Simulation summary

With BEEF-vdW, we obtain for BiKCl6 [R-3m, No. 166] a cell volume (hexagonal axes, Z = 3) of 859.0 Å³.
Calculations on columbium with GFN1-xTB (tight binding) yield a cell volume of 38.10 Å³ and a number of atoms in the cell of 2.
With vdW-DF-cx, we obtain for Bi4SnS7 [P-3m1, No. 164] a cell volume (12 atoms) of 307.6 Å³.
With PBEsol, we obtain for Ti2MnS2Se2 [C2/m, No. 12] a cell volume of 238.2 Å³ and a number of atoms in the cell of 14.
With SevenNet-l3i5 (machine-learned potential), we obtain for Pd2Ru3Sc6 [Immm, No. 71] a cell volume of 411.3 Å³ and a number of formula units Z of 2.
Calculations on PbGe [F-43m, No. 216] with r²SCAN yield a cell volume of 257.6 Å³ and a number of formula units Z of 4.
With mBEEF, we obtain for Cd2Si2PSb3 [C2] a cell volume of 440.6 Å³, a number of atoms in the cell of 16 and a volume per atom of 27.54 Å³.
With HSE06, we obtain for AlAuCa [P4/nmm, No. 129] a cell volume (6 atoms) of 134.7 Å³.
With r2SCAN+rVV10, we obtain for PdAs2F12 [P-1, No. 2] a cell volume of 187.3 Å³ and a number of formula units Z of 1.
With rigid-ion Morse (force field), we obtain for Sc2Ba2O5 [C2/m, No. 12] a cell volume of 300.7 Å³, a number of atoms in the cell of 18 and a volume per atom of 16.70 Å³.
With r²SCAN, we obtain for Zr2Hf5Lu2C [P-3m1, No. 164] a cell volume (Z = 1) of 218.7 Å³.
Calculations on MgCaCl4 [P2/m] with PET-OMat-S+D3(BJ) (machine-learned potential) yield a cell volume (Z = 1) of 149.0 Å³ and a volume per atom of 24.84 Å³.
Calculations on Zr2HfGe2 [P4/mbm, No. 127] with r2SCAN+rVV10 yield a cell volume (10 atoms) of 190.9 Å³.
With PBEsol, we obtain for Zr3Ba2O8 [C2/m, No. 12] a cell volume of 424.1 Å³ and a number of formula units Z of 2.
Calculations on SnPb5S6 [P2/m] with r²SCAN yield a cell volume of 315.7 Å³ and a number of atoms in the cell of 12.
With r²SCAN, we obtain for CuSc2Mg2 [I4/mmm, No. 139] a cell volume of 206.7 Å³, a number of formula units Z of 2 and a volume per atom of 20.67 Å³.
Calculations on ReTaS2Se2 [P3m1, No. 156] with PBE+D3(BJ) yield a cell volume of 114.7 Å³ and a number of formula units Z of 1.
Calculations on B3AlP3As [P3m1, No. 156] with GFN1-xTB (tight binding) yield a cell volume of 115.8 Å³ and a number of formula units Z of 1.
Calculations on ordered LuHf0.5Zr0.5NO2 [C2, No. 5] with PBEsol yield a cell volume of 254.1 Å³ and a number of atoms in the cell of 20.
With r²SCAN, we obtain for La2Ni2O5 [P42/m] a cell volume of 236.1 Å³, a number of atoms in the cell of 18 and a volume per atom of 13.11 Å³.
With r²SCAN, we obtain for AgReO4 [Cmcm] a cell volume (24 atoms) of 404.9 Å³ and a volume per atom of 16.87 Å³.
With HSE06, we obtain for RbPbSbBr4Cl2 [C2] a cell volume (Z = 2) of 722.5 Å³.
With SevenNet-l3i5 (machine-learned potential), we obtain for Co8Fe [I4/mmm, No. 139] a cell volume of 198.1 Å³, a number of atoms in the cell of 18 and a volume per atom of 11.01 Å³.
With PET-OMat-S (machine-learned potential), we obtain for elemental silicon [I4/mmm, No. 139] a cell volume (2 atoms) of 28.97 Å³.
With BEEF-vdW, we obtain for ZnHgCdSnS4 [Pm, No. 6] a cell volume of 228.1 Å³ and a number of formula units Z of 1.
With r2SCAN+rVV10, we obtain for CuC5N2H5I [P-1] a cell volume of 327.6 Å³, a number of formula units Z of 2 and a volume per atom of 11.70 Å³.
Calculations on diarsenic triselenide [C2/m, No. 12] with RPBE+D3 yield a cell volume of 495.5 Å³ and a number of atoms in the cell of 20.
Calculations on In2NiIrMg4 [P-6m2, No. 187] with PBEsol yield a cell volume of 149.5 Å³ and a number of formula units Z of 1.
Calculations on B3NP2 [P3m1, No. 156] with PBE yield a cell volume (Z = 2) of 118.4 Å³ and a volume per atom of 9.865 Å³.
With PBEsol, we obtain for CGSe [P63/mmc, No. 194] a cell volume (Z = 2) of 179.4 Å³ and a volume per atom of 22.43 Å³.
Calculations on YBF [R-3m, No. 166] with r2SCAN+rVV10 yield a cell volume (hexagonal axes, 18 atoms) of 232.9 Å³.
Calculations on calcium zirconium trioxide [I4/mcm, No. 140] with PBE yield a cell volume of 269.1 Å³ and a number of atoms in the cell of 20.